vanadium monosulfide in P63/mmc (temperature: 300) was studied in r2SCAN+rVV10, where its Γ_4ph/Γ_total of heat-carrying phonons at room temperature (r2SCAN, BTE) equals 5.0 % and its Λ_50 at room temperature (phonon BTE, r2SCAN) equals 67.5 nm.
Within r²SCAN, lanthanum gallium garnet in Ia-3d is found to have a Γ_4ph/Γ_total of heat-carrying phonons at room temperature (r2SCAN, BTE) of 3.2 %.